Simulation summary

According to DFT (LDA), GeSb2SeTe3 (space group R3m) has a unit-cell volume (hexagonal axes) of 589.8 Å³ and a number of atoms in the cell of 21.